Computed values

HoPSeS3 (P-1, triclinic) was studied in r2SCAN+rVV10, where its atomic volume equals 24 Å³ per atom. Within DFT (r2SCAN), Mn3Al10 (P63/mmc) is found to have an atomic volume of 15 Å³ per atom. Within DFT (r2SCAN), RuYB4 (Pbam, orthorhombic) is found to have an atomic volume of 10 Å³ per atom. Within DFT (r2SCAN), Pt8Cr2V (Immm, orthorhombic) is found to have an atomic volume of 15 Å³ per atom.